crystal; space group; theory; remark; result
NbRu2Al6; Fmmm; r²SCAN; doubtful; "cell volume V 530.5 Å³; number of formula units Z 4"
LiGaSe2; I-42d; r2SCAN+D4; -; conventional cell volume (16 atoms) 367.8 Å³
Ba5 O2 S4 Sr1; C2/m, monoclinic; GGA-PBEsol; -; "unit cell volume 642.6 Å³; number of formula units Z 2; volume per atom 26.77 Å³"
Al1 Ba2 Ga3 In4; P4̄m2, tetragonal; r²SCAN; -; "unit cell volume 263.3 Å³; number of formula units Z 1"
O6 Sn1 Sr2 Zr1; I4/m, tetragonal; SevenNet-l3i5 (machine-learned potential); -; "unit cell volume 281.8 Å³; number of formula units Z 2"
Ag1 Zr1; Pm3̄m, cubic; GGA-PBEsol; -; "conventional cell volume 39.03 Å³; number of formula units Z 1"
Cu2 Mo2 O5; P1̄, triclinic; r²SCAN; -; conventional cell volume (Z = 8) 830.9 Å³
Ga2 Ni2 Sc1 Ta1; Pmc2₁, orthorhombic; GGA-PBEsol; -; "volume of the conventional unit cell 174.4 Å³; number of atoms in the cell 12"
Cd2 Mg1 S1 Se2; P3̄m1, trigonal; PET-OMat-S (machine-learned potential); -; cell volume (Z = 1) 131.0 Å³
S3 Si1 Sr1; Pm3̄m, cubic; r²SCAN; -; unit cell volume (5 atoms) 100.9 Å³
EuAuSb; P63/mmc; HSE06+D3; -; unit cell volume (6 atoms) 152.1 Å³
CaZnAl2; Cmcm; r²SCAN; -; unit-cell volume (Z = 4) 314.6 Å³
Nb1 Ni2; Fd3̄m, cubic; r2SCAN+rVV10; -; cell volume (Z = 8) 302.5 Å³
Fe1 O6 Sc2 Sr1; R3̄, rhombohedral; GGA-PBEsol; -; unit cell volume (hexagonal axes, Z = 3) 369.8 Å³
SnSiGe2; Pmc21; PBEsol+SOC; -; "cell volume V 198.4 Å³; number of formula units Z 2"
Al1 Co1 Nb1 Pt1; F222, orthorhombic; GGA-PBEsol; -; volume of the unit cell (Z = 4) 227.6 Å³